Simulation summary

crystal; space group; method; result
indium orthovanadate; Cmcm, no. 63; DFT (r2SCAN); cell volume (Z = 4) 325.4 Å³
Mn2CrCl6; Pnnm, no. 58; r2SCAN+U; "cell volume (Z = 2) 408.4 Å³; volume per atom 22.69 Å³"